Computed values

Ba2NbVO6 (#139); HSE06; electronic part of the relative permittivity (εel) 5.08; index of refraction 2.25; birefringence δ 0.039; electronic zero-frequency reflectivity R(0) 0.148; electronic polarizability volume 18.3 Å³ per formula unit
K3YBi2Te6 (#12); r2SCAN + SOC; valence-band spin splitting 0.00 meV; valence-band spin-splitting coefficient α 0.00 eV Å; conduction band spin-splitting energy 0.00 meV; spin-splitting strength α in the conduction band 0.00 eV Å
NaCaBeF5 (#15); r²SCAN; average Bader volume per Na atom 9.5 Å3; average Bader volume per Ca atom 11.6 Å3; average Bader volume per Be atom 1.3 Å3; average Bader volume per F atom 17.1 Å3
HfVNi2Cu2Al2 (P-4m2); r²SCAN; enthalpy of formation -0.38 eV/atom
Fe2TiSi (Fm-3m), temperature: 900, bands: hse06, carriers: holes, doping: 19; AMSET without the carriers' screening of phonons (r2SCAN's bands fitted to HSE06's, with spin-orbit coupling); μh (AMSET, 900 K) 35 cm²/Vs; second-best-axis μp at 900 K computed with AMSET 35 cm²/Vs; fraction of hole scattering due to polar phonons in the pure crystal at 900 K 94 %; 1/τ_POP (holes, pure crystal, 900 K) 65.3 per ps; AMSET-calculated mobility at 900 K for a hole concentration of 10¹⁹ cm⁻³ 34 cm²/Vs; AMSET electrical conductivity at 900 K for a hole concentration of 10¹⁹ cm⁻³ 54 S/cm
Zr2TiS3H3I3 (#8); rVV10; softest optical mode frequency at q = 0 (negative if unstable) 96.66 cm^-1
HfMoN2 (#62), (112) face; r²SCAN; surface energy γ 2.08 J/m^2
BaCr2H6 (#65); r²SCAN; conduction-band density-of-states effective mass 1.1 m_e; Nc at 300 K 2.9e+19 per cm³; energy separation to the next conduction band of the same spin 0.58 eV; mh 1.1 m_e; hole DOS mass mdh 1.1 m_e; 300 K effective density of valence-band states NV 3e+19 per cm³